GaAlSb2 (space group I-42d), single Al ↔ Ga site swap, charge: 0 / r²SCAN+rVV10 / total energy change on exchanging the positions of two nearby atoms -0.01 eV
BaAgP3O9 (space group P2_12_12_1), single Ag ↔ Ba site swap, charge: 0 / r²SCAN / total energy change on exchanging the positions of two nearby atoms 1.11 eV
MgAg2Zn (space group Fm-3m), Mg and Zn on each other's sites, charge: 0 / r²SCAN / total energy change on exchanging the positions of two nearby atoms 0.19 eV
zinc-blende cobalt mononitride, single Co ↔ N site swap, charge: 0 / r²SCAN / total energy change on exchanging the positions of two nearby atoms 5.04 eV
Y2CoMnO6 (space group P2_1/c), single Co ↔ Mn site swap, charge: 0 / r²SCAN+U / total energy change on exchanging the positions of two nearby atoms 1.16 eV
brucite magnesium dihydroxide, single H ↔ O site swap, charge: 0 / r²SCAN+rVV10 / total energy change on exchanging the positions of two nearby atoms 5.84 eV
gadolinium cuprate (Gd2CuO4) (space group I4/mmm), single Cu ↔ Gd site swap, charge: 0 / r²SCAN / total energy change on exchanging the positions of two nearby atoms 1.86 eV